Within r2SCAN shifted to the HSE06 gap, AgPbS₃Sb [P2₁/c, #14] is found to have a refractive index in the long-wavelength limit of 3.29, an optical permittivity ε_opt of 10.9, a real part of the complex refractive index at 589 nm of 4.03, a birefringence in the long-wavelength limit of 0.136, an optical birefringence at 589 nm of 0.371 and a photon energy at which the direct absorption coefficient reaches 1 μm⁻¹ of 1.46 eV.